r²SCAN+rVV10 run on AlGaAs2 (100) [P-4m2] [zincblende (110)]/SiB3 (110) [Imma] junction finished: work of separation per unit area = 1.82 J/m², shortest interatomic distance across the interface = 2.06 Å, potential step due to the interface dipole = 0.497 eV
r²SCAN+rVV10 run on monoclinic CaSn5Te6 [C2/m] (remark: without LO-TO splitting) finished: highest phonon wavenumber at q = 0 (without LO–TO splitting) = 172 cm-1